DFT results

We ran HSE on a (11-20)-oriented surface of Pb2SnSeTe2 (P3m1) (8.9 Å thin film) and found that its mean nearest-neighbor separation is 2.917 Å, its extent of the slab's atomic coordinates along the surface normal is 6.972 Å and its smallest interatomic separation is 2.764 Å.